Calculated properties

* Cs2NiFe(CN)6 (Fm-3m): r²SCAN enthalpy of formation -0.20 eV per atom
* CdZn4Se4Te (Cm, No. 8): PET-OMAD-S (machine-learned potential) enthalpy of formation -0.59 eV per atom
* In2RuTaO8 (P2/c, No. 13): r²SCAN enthalpy of formation -1.99 eV per atom
* YAuP (P-6m2): HSE06 enthalpy of formation -1.04 eV per atom
* CoNi4Cu5 (C2/m, No. 12): WC (remark: doubtful: it includes the strain energy of another functional's geometry) enthalpy of formation 0.07 eV per atom
* PuP2O6F2 (C2/m, No. 12): r²SCAN+rVV10 enthalpy of formation -2.88 eV per atom
* OsCoSn4 (I422, No. 97): optB86b-vdW enthalpy of formation -0.04 eV per atom
* BeSO4 (I-4): BLYP enthalpy of formation -1.81 eV per atom; vs experiment: formation enthalpy = -288.05 kcal/mol, or -2.0818 eV/atom (α, 298 K)
* CsRb3In2I6 (C2/m, No. 12): r²SCAN+rVV10 enthalpy of formation -1.28 eV per atom
* Ca2PdPt3Sn4 (P-4m2): r²SCAN enthalpy of formation -0.79 eV per atom
* ScAgSe2 (P-421m, No. 113): r²SCAN enthalpy of formation -1.25 eV per atom
* MnAl2Si (P63/mmc, No. 194): MACE-MPA-0 (machine-learned potential) enthalpy of formation -0.32 eV per atom